Calculations on tetragonal Ba4In2Te2S5 [P4/mbm, No. 127] (temperature: 300 K) with r²SCAN+rVV10 yield a frequency at 50% cumulative lattice thermal conductivity for 100 nm grains of 39 cm^-1 and a frequency at 90% cumulative lattice thermal conductivity for 100 nm grains of 98 cm^-1.

With DFT-r2SCAN, we obtain for monoclinic Zr5TaRh6 [C2/m, No. 12] a C11 of 258 GPa, a C12 of 150 GPa, a C13 of 134 GPa, a C22 of 255 GPa, a C23 of 174 GPa and a C33 of 220 GPa.

With BEEF-vdW, we obtain for tetragonal manganese aluminum [P4/mmm, No. 123] (5 GPa) a lowest zone-centre optic mode frequency (negative when imaginary) of 345.0 cm^-1.

Calculations on Hf2ZrSe6 [C2/m] with HSE06 + SOC yield a S_undoped(600 K) with DOS scattering of 432 μV/K and a S_undoped(900 K) with DOS scattering of 246 μV/K.